DFT results

MgFeGeO4 (Imma) by r²SCAN+U → band gap pressure coefficient 17.9 meV/GPa, computed ∂E_g/∂(ln V) -3.24 eV, computed rate of change of the minimum vertical gap with the natural logarithm of volume -3.24 eV, d ln M/d ln V 0.09, incompressibility K 181 GPa
monoclinic N2O3Zr3 (#8) by r²SCAN → band gap pressure coefficient 5.7 meV/GPa, computed ∂E_g/∂(ln V) -1.04 eV, computed rate of change of the minimum vertical gap with the natural logarithm of volume -1.09 eV, incompressibility K 184 GPa
monoclinic IrO6Sr2Ta (#12) by r²SCAN → band gap pressure coefficient 14.1 meV/GPa, computed ∂E_g/∂(ln V) -2.70 eV, computed rate of change of the minimum vertical gap with the natural logarithm of volume -2.64 eV, incompressibility K 191 GPa
β-silver aluminium oxide by r²SCAN → band gap pressure coefficient 8.4 meV/GPa, computed ∂E_g/∂(ln V) -1.00 eV, computed rate of change of the minimum vertical gap with the natural logarithm of volume -1.19 eV, incompressibility K 119 GPa
triclinic K2PS5 (#2) by r²SCAN+rVV10 → band gap pressure coefficient -55.7 meV/GPa, computed ∂E_g/∂(ln V) 0.99 eV, computed rate of change of the minimum vertical gap with the natural logarithm of volume 0.99 eV, incompressibility K 17.7 GPa
triclinic BaCu2S3SeSi (#1) by r²SCAN → band gap pressure coefficient 26.2 meV/GPa, computed ∂E_g/∂(ln V) -0.99 eV, computed rate of change of the minimum vertical gap with the natural logarithm of volume 1.04 eV, incompressibility K 37.7 GPa
orthorhombic AuSSrTe2Y (#63) by r²SCAN+rVV10 → band gap pressure coefficient -48.7 meV/GPa, computed ∂E_g/∂(ln V) 2.55 eV, computed rate of change of the minimum vertical gap with the natural logarithm of volume 0.95 eV, incompressibility K 52.3 GPa
triclinic C4H6CdClN2O4P (#2) by r²SCAN+rVV10 → band gap pressure coefficient -63.6 meV/GPa, computed ∂E_g/∂(ln V) 1.51 eV, incompressibility K 23.8 GPa
Pb2WO5 (C2/m) by r²SCAN → band gap pressure coefficient -102 meV/GPa, computed ∂E_g/∂(ln V) 3.40 eV, computed rate of change of the minimum vertical gap with the natural logarithm of volume 0.83 eV, incompressibility K 33.5 GPa
orthorhombic FeMnO5Y (#55) by r²SCAN+U → band gap pressure coefficient 0.9 meV/GPa, computed ∂E_g/∂(ln V) -0.17 eV, computed rate of change of the minimum vertical gap with the natural logarithm of volume 2.92 eV, d ln M/d ln V 0.25, incompressibility K 178 GPa
tetragonal S4SiZn2 (#121) by r²SCAN → band gap pressure coefficient 117 meV/GPa, computed ∂E_g/∂(ln V) -5.88 eV, incompressibility K 50.3 GPa
C2H3N (Cmc21) by r²SCAN+rVV10 → band gap pressure coefficient -275 meV/GPa, computed ∂E_g/∂(ln V) 3.44 eV, computed rate of change of the minimum vertical gap with the natural logarithm of volume 2.66 eV, incompressibility K 12.5 GPa
rhombohedral Br6Na2Te (#148) by r²SCAN+rVV10 → band gap pressure coefficient -96.3 meV/GPa, computed ∂E_g/∂(ln V) 1.30 eV, computed rate of change of the minimum vertical gap with the natural logarithm of volume 0.83 eV, incompressibility K 13.5 GPa
rhombohedral BiCuF6 (#148) by r²SCAN → band gap pressure coefficient 102 meV/GPa, computed ∂E_g/∂(ln V) -1.49 eV, computed rate of change of the minimum vertical gap with the natural logarithm of volume -1.55 eV, d ln M/d ln V -0.28, incompressibility K 14.6 GPa
tetragonal GeLi2S4Sr (#121) by r²SCAN → band gap pressure coefficient -21.9 meV/GPa, computed ∂E_g/∂(ln V) 0.96 eV, computed rate of change of the minimum vertical gap with the natural logarithm of volume 0.96 eV, incompressibility K 43.8 GPa
orthorhombic C17H14O3 (#36) by r²SCAN+rVV10 → band gap pressure coefficient -110 meV/GPa, computed ∂E_g/∂(ln V) 1.31 eV, computed rate of change of the minimum vertical gap with the natural logarithm of volume 1.05 eV, incompressibility K 11.9 GPa
Tc4Si7 (P-4c2) by r²SCAN → band gap pressure coefficient 2.0 meV/GPa, computed ∂E_g/∂(ln V) -0.43 eV, computed rate of change of the minimum vertical gap with the natural logarithm of volume -1.82 eV, incompressibility K 219 GPa
monoclinic CrGeSe3 (#11) by r²SCAN+rVV10 → band gap pressure coefficient -19.6 meV/GPa, computed ∂E_g/∂(ln V) 0.64 eV, computed rate of change of the minimum vertical gap with the natural logarithm of volume 0.95 eV, d ln M/d ln V 0.30, incompressibility K 32.8 GPa
orthorhombic SmBr3 (samarium tribromide) (#63) by r²SCAN+rVV10 (remark: 4f levels left out) → band gap pressure coefficient -138 meV/GPa, computed ∂E_g/∂(ln V) 3.08 eV, computed rate of change of the minimum vertical gap with the natural logarithm of volume 1.84 eV, incompressibility K 22.3 GPa
monoclinic C13H17BrO3 (#4) by r²SCAN+rVV10 → band gap pressure coefficient 88.2 meV/GPa, computed ∂E_g/∂(ln V) -0.77 eV, computed rate of change of the minimum vertical gap with the natural logarithm of volume 0.80 eV, incompressibility K 8.8 GPa
tetragonal F6FeMn2 (#136) by r²SCAN+U → band gap pressure coefficient 9.9 meV/GPa, computed ∂E_g/∂(ln V) -0.97 eV, computed rate of change of the minimum vertical gap with the natural logarithm of volume -1.16 eV, d ln M/d ln V 0.06, incompressibility K 98.3 GPa
monoclinic F8Pd2Ru (#12) by r²SCAN → band gap pressure coefficient 14.1 meV/GPa, computed ∂E_g/∂(ln V) -0.54 eV, computed rate of change of the minimum vertical gap with the natural logarithm of volume -0.62 eV, d ln M/d ln V 0.09, incompressibility K 38.4 GPa
SrPdTeO6 (P312) by r²SCAN → band gap pressure coefficient 19.0 meV/GPa, computed ∂E_g/∂(ln V) -1.86 eV, computed rate of change of the minimum vertical gap with the natural logarithm of volume -2.05 eV, incompressibility K 97.7 GPa
triclinic Ca2MoN3 (#2) by r²SCAN → band gap pressure coefficient -11.6 meV/GPa, computed ∂E_g/∂(ln V) 1.12 eV, computed rate of change of the minimum vertical gap with the natural logarithm of volume 1.46 eV, incompressibility K 96.0 GPa
monoclinic F6Sn2Zn (#14) by r²SCAN → band gap pressure coefficient -121 meV/GPa, computed ∂E_g/∂(ln V) 1.20 eV, computed rate of change of the minimum vertical gap with the natural logarithm of volume 0.13 eV, incompressibility K 9.9 GPa
monoclinic FeMg3O8Si2 (#14) by r²SCAN+U → band gap pressure coefficient -2.0 meV/GPa, computed ∂E_g/∂(ln V) 0.26 eV, computed rate of change of the minimum vertical gap with the natural logarithm of volume 0.25 eV, d ln M/d ln V 0.00, incompressibility K 132 GPa; vs experiment: Mg1.50Fe0.50SiO4 (alloy, wadsleyite, Imma): bulk modulus = 173 GPa (298 K)
rhombohedral B6O (hexaboron monoxide) (#166) by r²SCAN → band gap pressure coefficient 11.7 meV/GPa, computed ∂E_g/∂(ln V) -2.74 eV, computed rate of change of the minimum vertical gap with the natural logarithm of volume -2.74 eV, incompressibility K 234 GPa; vs experiment: bulk modulus = 228 GPa
orthorhombic Ba2BiF8 (#44) by r²SCAN → band gap pressure coefficient -22.5 meV/GPa, computed ∂E_g/∂(ln V) 1.17 eV, computed rate of change of the minimum vertical gap with the natural logarithm of volume 0.21 eV, d ln M/d ln V 0.06, incompressibility K 52.1 GPa
orthorhombic MgMoN4Sr2 (#59) by r²SCAN → band gap pressure coefficient 11.1 meV/GPa, computed ∂E_g/∂(ln V) -1.07 eV, computed rate of change of the minimum vertical gap with the natural logarithm of volume -0.98 eV, incompressibility K 96.3 GPa
triclinic C24H16Cu2FeI4N8 (#2) by r²SCAN+rVV10 → band gap pressure coefficient 30.4 meV/GPa, computed ∂E_g/∂(ln V) -0.56 eV, computed rate of change of the minimum vertical gap with the natural logarithm of volume -0.14 eV, incompressibility K 18.5 GPa
monoclinic AgGaSSe (#9) by r²SCAN → band gap pressure coefficient 55.4 meV/GPa, computed ∂E_g/∂(ln V) -3.34 eV, computed rate of change of the minimum vertical gap with the natural logarithm of volume -3.34 eV, incompressibility K 60.2 GPa
cubic InLiNbRh (#216) by r²SCAN → band gap pressure coefficient 0.3 meV/GPa, computed ∂E_g/∂(ln V) -0.04 eV, computed rate of change of the minimum vertical gap with the natural logarithm of volume -0.66 eV, incompressibility K 149 GPa